When MnCoZrSi2 (manganese cobalt zirconium silicide) [I-4m2, #119] is calculated with PBEsol, the magnetic moment is 1.70 μB per formula unit.

We ran r2SCAN on Na6Hg5O8 (sodium mercury oxide) [C2/m, #12] and found that its total magnetic moment is 0.00 μB per formula unit.

We ran PBE on the Mn-Pd compound Mn5Pd14 [C2/m, #12] and found that its magnetic moment per formula unit is 0.00 μB.

When In1 O14 P4 Sb1 [Pna21, #33] is calculated with r2SCAN+rVV10, the total magnetic moment is 0.00 μB per formula unit.

We ran r2SCAN+D3(BJ) on ZrVSnSe6 [Cm] (remark: another spin order may be lower) and found that its total spin moment per formula unit is 1.10 μB.

We ran PBEsol on crednerite (CuMnO2) (remark: not the ground state) and found that its magnetic moment is 3.99 μB per formula unit.

When NiHf2S4 (nickel hafnium sulfide) [P-3m1, #164] is calculated with r2SCAN, the total magnetic moment is 0.00 μB per formula unit.

We ran HSE06 on ilmenite-type MnNiO3 [R-3, #148] (remark: not the ground state) and found that its total spin moment is 5.0 μB per formula unit.

When the Pr-Ir-Zn compound PrIr2Zn4 [P42/mnm, #136] is calculated with r2SCAN (remark: 4f moments left out), the total magnetic moment per formula unit is 0.00 μB.

We ran r2SCAN+rVV10 on Rb2LiTlCl6 (rubidium lithium thallium chloride) [Fm-3m, #225] and found that its magnetic moment is 0.00 μB/formula unit.

We ran r2SCAN on lithium aluminum disulfide (LiAlS2) [I-42d, #122] and found that its total magnetic moment is 0.00 μB/formula unit.

We ran r2SCAN on Sr2Au2O7 (strontium gold oxide) [Imma, #74] and found that its magnetic moment is 0.00 μB per formula unit.

We ran PBEsol on the Fe-Ni-Al compound FeNi4Al [C2/m, #12] (remark: other calculations of this phase find no net moment) and found that its total spin moment per formula unit is 3.41 μB.

When Ag8 Hg4 Mo1 Se8 Sn3 Te8 [C2, #5] is calculated with r2SCAN+rVV10, the net moment is 0.00 μB/formula unit.

We ran r2SCAN on the Pd-Al compound Pd3Al5 [R-3m, #166] and found that its net moment is 0.00 μB/formula unit.

When thorium titanate (ThTi2O6) [C2/c, #15] is calculated with HSE06, the magnetic moment per formula unit is 0.00 μB.